Calculated properties

We ran r2SCAN+rVV10 on Th₂Zn₂Te (thorium zinc telluride) (R3̄m) and found that its net magnetic moment is 0.00 μB per formula unit.